Calculated properties

LaYO$_{2}$(O$_{2}$) [Cm, no. 8], temperature: 300 / Boltzmann equation in the hybrid HSE06 / mean lattice thermal conductivity in HSE06 at 300 K: 7.4 W/(m K) / lattice thermal conductivity in its worst direction at 300 K by the Boltzmann equation in HSE06: 5.91 W/(m K) / ratio of the best direction's lattice thermal conductivity to the worst's at 300 K by the Boltzmann equation in HSE06: 1.43 / mean width of the phonons, as a share of their frequency, at 300 K by the Boltzmann equation in HSE06: 2.11 % / share of the lattice thermal conductivity that is tunnelling between modes at 300 K by the Boltzmann equation in HSE06: 2.64 %
RbInTe$_{2}$ [I4/mcm, no. 140], temperature: 300 / Boltzmann equation in the hybrid HSE06 / mean lattice thermal conductivity in HSE06 at 300 K: 0.95 W/(m K) / lattice thermal conductivity in its worst direction at 300 K by the Boltzmann equation in HSE06: 0.48 W/(m K) / ratio of the best direction's lattice thermal conductivity to the worst's at 300 K by the Boltzmann equation in HSE06: 3.90 / mean width of the phonons, as a share of their frequency, at 300 K by the Boltzmann equation in HSE06: 3.00 % / share of the lattice thermal conductivity that is tunnelling between modes at 300 K by the Boltzmann equation in HSE06: 7.74 %